DFT results

At the r2SCAN meta-GGA level, Hf$_{3}$MnAl$_{3}$Ge$_{2}$ (P$\bar{6}$2m) shows a volume of 16.7 Å³ per atom.
According to r2SCAN meta-GGA, Ba$_{8}$Au$_{4}$Zn (C2/m) has a volume of 42.3 Å³ per atom.
At the DFT-LDA level, AgAl$_{3}$Bi$_{2}$Se$_{2}$ (P$\bar{4}$m2) (P = 3 GPa) shows a volume of 25.8 Å³ per atom.
According to r2SCAN meta-GGA, Zr$_{2}$CuGe$_{2}$ (C2/m) has a volume of 17.2 Å³ per atom.
At the DFT-LDA level, PbCdSn$_{2}$Se$_{4}$ (P2/m) ((001) in-plane biaxial strain of -0.8%) shows a volume of 24.9 Å³ per atom.
According to PET-OMat-S (machine-learned potential), MgInBi (F$\bar{4}$3m) has a volume of 30.2 Å³ per atom.
At the r2SCAN+rVV10 level, Cs$_{2}$Li$_{2}$NpTe$_{4}$ (C2/m) shows a volume of 35.3 Å³ per atom.
According to r2SCAN meta-GGA, Cu$_{5}$AuSn$_{2}$ (Amm2) ((001) in-plane biaxial strain of -0.75%) has a volume of 15.0 Å³ per atom.